First-principles data

| compound | space group | case | method | remark | result |
|---|---|---|---|---|---|
| YCl3 (yttrium(III) chloride) | C2/m | positive charge carriers (holes) | HSE06 with spin–orbit coupling | - | thermopower at 900 K for a doping level of 1e+18 cm⁻³ 767 μV/K; thermopower at 900 K for a doping level of 1e+19 cm⁻³ 568 μV/K; thermopower at 900 K for a doping level of 1e+20 cm⁻³ 371 μV/K; thermopower at 900 K for a doping level of 1e+21 cm⁻³ 185 μV/K |
| As4S3O | P1 | +1.5% equibiaxial strain in (001) | rVV10 | - | lowest q = 0 optical phonon frequency ν_opt (minus sign if imaginary) 49.89 cm^-1 |
| SnTe2 (tin ditelluride) | P21/m | - | r²SCAN+rVV10 | - | mean energy of the filled tellurium 5p states measured from the Fermi level -2.73 eV |
| RbSmO2 | R-3m | interstitial O, in the growth that favours it most | r²SCAN with HSE06 band edges | - | E_form at the VBM (q = 0) 1.70 eV; E_form at the VBM (q = -1) 5.03 eV; E_form at the VBM (q = -2) 8.06 eV |
| CdSnS2 | P4/mmm | - | r2SCAN | without LO-TO splitting | highest-frequency Γ mode without LO–TO splitting 189 cm^-1 |
| Y3Mg3IrPd2 (11-20) surface | P-62m | terminated by a half layer of Mg over 2 Y | r2SCAN | - | workfunction 2.93 eV |
| Pd6Cd2H (100) surface | Fm-3m | - | r2SCAN | - | surface formation energy 1.42 J m⁻² |
| CaCo2Ga9 | P6/mmm | - | r2SCAN | metallic, and in good metals electrons carry most of the heat | Pugh ratio (K/G) 1.79; longitudinal sound velocity vL 4.88 km s⁻¹; vt 2.76 km s⁻¹; mean acoustic wave velocity 3.07 km s⁻¹; Debye temperature θD 357 K; minimal lattice thermal conductivity (k_min) 0.88 W/(m·K) |
| Hg3(PO4)Cl | P213 | - | HSE06 | - | theoretical band gap 3.59 eV |
| Nb2Ga3Al4 | C2/m | - | r2SCAN | - | elastic constant C46 -11.7 GPa |
| K2GaTiCl6 | P-1 | - | r²SCAN+U+rVV10 | - | electron effective mass along an axis tilted 6 degrees from [01−1] 5.2 m_e; electron effective mass along an axis tilted 7 degrees from [011] 14 m_e |
| LiAl3Cu12 | Im-3m | - | r2SCAN | - | volumetric mass density 7.365 g/cm³; ⟨dNN⟩ 2.565 Å; unit cell dimension a 7.265 Å; average bond length from Li to its 12 closest atoms 2.565 Å; average bond length from Al to its 12 closest atoms 2.570 Å |
| HfZr2Ni4Bi2Sb2 | I-42m | - | r2SCAN | - | energy separation between the two highest valence bands 0.00 eV |
| CoGa2Se4 | P-3m1 | - | r²SCAN+rVV10 | - | Ga NQCC (absolute value) 23.4 MHz; highest ν_NQR(Ga) 11.7 MHz |
| NbCo2Ag | Pm-3m | - | PET-OMat-S (machine-learned potential) | - | ΔEf 0.13 eV/atom |
| Nb2NiS5 | C2/m | - | r2SCAN | - | avg. Bader vol. (Ni) 12.1 Å3; avg. Bader vol. (Nb) 12.3 Å3; avg. Bader vol. (S) 21.9 Å3 |
| ordered WSe1.5Te0.5 | P3m1 | +1.5% equibiaxial strain in (0001) | rVV10 | - | lowest q = 0 optical phonon frequency ν_opt (minus sign if imaginary) 20.52 cm^-1 |
| Pnma Bi2S3(100) on I41/amd Mg2NF(101) | - | - | r²SCAN+rVV10 with HSE06 band edges | - | barrier height for holes going from Bi2S3 to Mg2NF -1.23 eV; barrier height for electrons going from Mg2NF to Bi2S3 -3.27 eV |
| β-Ga2O3/β-AlxIn1−xGaO3 (x = 0.75) heterojunction grown on β-Al0.75In0.25GaO3(001) | - | - | a dielectric-dependent hybrid with spin–orbit coupling | this method failed a lab check: barrier for holes | barrier height for holes going from β-Ga2O3 to β-Al0.75In0.25GaO3 0.0292 eV |
| BiCr4Se8 | R-3m | - | HSE06 | - | theoretical band gap 0.00 eV |
| TaNbNiAl | F-43m | at the lattice parameters of TaMoNiAl | PET-OMat-S (machine-learned potential) | - | compression modulus 188 GPa |
| LaTaB4 | P6/mmm | - | r2SCAN | - | Ta NQCC (absolute value) 307 MHz; highest ν_NQR(Ta) 65.8 MHz; principal component of the electric field gradient at the boron site 0.22 ×10²¹ V/m²; quadrupole asymmetry parameter for boron 0.00; B NQCC (absolute value) 0.215 MHz; highest ν_NQR(B) 0.107 MHz |
| La4IrPSe2 | P2/m | - | r²SCAN+rVV10 | - | g(EF) 0.77 per eV per atom |
| AuCAs | Cmcm | - | r²SCAN+rVV10 | - | ΔEf 0.22 eV/atom |